First-principles data

tetragonal Tb2O2ICl (space group P4mm) / optB86b-vdW (remark: 4f levels left out) / exfoliation energy normalised by in-plane area 21.4 meV/Å^2 / monolayer ionization potential 6.28 eV / calculated minimum vertical gap of the isolated monolayer minus its band gap 0.19 eV / calculated band gap increase from bulk to freestanding monolayer 0.03 eV / work function difference ΔΦ between the two faces of a free-standing layer 0.05 eV
orthorhombic Li2CuTaSe4 (space group I222) / vdW-DF-cx / exfoliation energy normalised by in-plane area 17.6 meV/Å^2
monoclinic NbSeSCl2 (space group Cm) / r2SCAN+rVV10 / exfoliation energy normalised by in-plane area 15.2 meV/Å^2
InOBr (space group Pmmn) / vdW-DF3-opt2 / exfoliation energy normalised by in-plane area 13.9 meV/Å^2
rhombohedral LaGeI (space group R-3m) / r2SCAN+rVV10 / exfoliation energy normalised by in-plane area 13.2 meV/Å^2
orthorhombic GdSI (space group Pmmn) / r2SCAN+D4 / exfoliation energy normalised by in-plane area 8.6 meV/Å^2
orthorhombic GdOBr (gadolinium oxybromide) (space group Pmmn) / r2SCAN+rVV10 / exfoliation energy normalised by in-plane area 12.4 meV/Å^2
orthorhombic Ga7As5Se2I2 (space group Imm2) / r2SCAN+rVV10 / exfoliation energy normalised by in-plane area 16.1 meV/Å^2
orthorhombic CrSeCl (space group Pmma) / r2SCAN+rVV10 / exfoliation energy normalised by in-plane area 15.6 meV/Å^2
monoclinic InTe (indium monotelluride) (space group C2/m) / r2SCAN+rVV10 / exfoliation energy normalised by in-plane area 17.7 meV/Å^2
β-hafnium nitride bromide / r2SCAN+rVV10 / exfoliation energy normalised by in-plane area 16.5 meV/Å^2
monoclinic Pb2HgBr6 (space group C2/m) / optB86b-vdW / exfoliation energy normalised by in-plane area 14.7 meV/Å^2
β-zirconium nitride chloride / r2SCAN+D3 / exfoliation energy normalised by in-plane area 17.2 meV/Å^2
monoclinic BiI2Cl (space group C2/m) / r2SCAN+D4 / exfoliation energy normalised by in-plane area 9.3 meV/Å^2
orthorhombic InOCl (indium oxychloride) (space group Pmmn) / rev-vdW-DF2 / exfoliation energy normalised by in-plane area 11.7 meV/Å^2 / monolayer electron affinity 5.24 eV
rhombohedral WSeS (tungsten sulfoselenide) (space group R3m) / r2SCAN+D4 / exfoliation energy normalised by in-plane area 21.4 meV/Å^2
tetragonal Cu2MoTe4 (space group I-42m) / r2SCAN+rVV10 / exfoliation energy normalised by in-plane area 24.0 meV/Å^2
triclinic NbWO3Br5 (space group P1) / vdW-DF3-opt2 / exfoliation energy normalised by in-plane area 11.9 meV/Å^2
1T-hafnium disulfide / r2SCAN+rVV10 / exfoliation energy normalised by in-plane area 17.8 meV/Å^2
rhombohedral ZrBr2 (zirconium dibromide) (space group R3m) / optB86b-vdW / exfoliation energy normalised by in-plane area 20.6 meV/Å^2
tetragonal Ca2CuO2Br2 (space group I4/mmm) / r2SCAN+rVV10 / exfoliation energy normalised by in-plane area 17.6 meV/Å^2
MgI2 (space group P-3m1) / r2SCAN+rVV10 / exfoliation energy normalised by in-plane area 10.0 meV/Å^2
tetragonal Hg2GeSe4 (space group I-42m) / PBE / exfoliation energy normalised by in-plane area 2.5 meV/Å^2
LaGeBr (space group P-3m1) / vdW-DF-cx / exfoliation energy normalised by in-plane area 13.3 meV/Å^2 / monolayer ionization potential 4.18 eV / 2D magnetization M_2D of a freestanding layer 0 μB per nm² / calculated band gap increase from bulk to freestanding monolayer 0.00 eV / work function difference ΔΦ between the two faces of a free-standing layer 0.00 eV